Simulation summary

PBE+U run on EuPdSi (space group P213) finished: net moment = 0.00 μB/formula unit
r2SCAN meta-GGA run on Gd₄O₅Se (space group P-3m1) finished: total spin moment = 0.00 μB/formula unit
r2SCAN meta-GGA run on FeCoPtNi intermetallic (space group Pmmm) finished: total spin moment = 5.92 μB/formula unit
r²SCAN+U run on rubidium lithium iron oxide RbLiFe₂O₄ (space group P-62c) finished: net magnetic moment = 0.00 μB per formula unit
r2SCAN meta-GGA run on C3A (space group R-3m) finished: net magnetic moment = 0.00 μB/formula unit
rSCAN run on manganese monotelluride (space group Cmcm) finished: total magnetic moment = 0.00 μB/formula unit
HSE06+D3 run on lead bismuth selenide Pb₃Bi₂Se₆ (space group R-3m) finished: magnetic moment per formula unit = 0.00 μB
DFT (PBE) run on sodium manganese titanium chloride NaMnTiCl₇ (space group R3) finished: magnetic moment = 0.00 μB per formula unit
r2SCAN meta-GGA run on TaNbCrMn intermetallic (space group F-43m) finished: net moment = 0.70 μB per formula unit
vdW-DF-cx+U run on chromous bromide (space group P-1) finished: net moment per formula unit = 0.00 μB
r²SCAN+rVV10 run on cesium barium tin telluride Cs₂BaSnTe₄ (space group I-42m) finished: magnetic moment = 0.00 μB/formula unit
r2SCAN meta-GGA run on lanthanum magnesium chromium hydride LaMg₂CrH₈ (space group P-3m1) finished: net moment = 0.00 μB per formula unit